Simulation summary

Cs2PbO3 [Cmc21] was studied in PET-OMat-S (machine-learned potential), where its cell volume (Z = 4) equals 569.2 Å³.